With r2SCAN+U+rVV10, we obtain for CdCl2-type NiO₂ a heat capacity at constant volume (50 K) of 3.3 J/(mol K), a heat capacity at constant volume (100 K) of 10.8 J/(mol K), a heat capacity at constant volume (200 K) of 31.8 J/(mol K), a heat capacity at constant volume (298 K) of 48.0 J/(mol K), a heat capacity at constant volume (600 K) of 66.3 J/(mol K) and a heat capacity at constant volume (1000 K) of 71.7 J/(mol K). Calculations on RuRh₃Co₂ (#156) with PBEsol+DMFT yield an electronic specific heat coefficient of 48.654 mJ/(mol K²).